DFT results

Task: estimate the r²SCAN result for pyrite-type platinum dioxide.
Answer: E_hull 54 meV atom⁻¹, E_coh 4.36 eV/atom, calculated density 12.67 g/cm^3 and ΔHf (incl. SOC) -0.599 eV/atom
Experiment gives PtO2 (P-3m1) a density of 10.2 g/cm³. Experiment gives PtO2 (phase not stated) a formation enthalpy of -134 kJ/mol (298 K).

Q: What does r²SCAN give for Al3CoCuNi (space group P3m1, trigonal)?
A: The average DOS within approximately ±0.2 eV of the Fermi level is 0.394 states/eV per atom, the polarization-averaged intraband plasma energy is 4.898 eV, the ħω_p,ab is 5.064 eV, the Drude plasma frequency for light polarized along c is 4.549 eV, the direction-averaged ρλ is 12.57 10⁻¹⁶ Ω m² and the ab-plane ρ × λ is 11.68 10⁻¹⁶ Ω m².

Task: estimate the r²SCAN+rVV10 result for BrSe4V (space group C2/c, monoclinic).
Answer: E_hull 70 meV atom⁻¹, E_coh 3.35 eV/atom and calculated density 5.17 g/cm^3

Task: estimate the r²SCAN+rVV10 result for MoS3 (space group C2).
Answer: atomic volume 20.6 Å³ per atom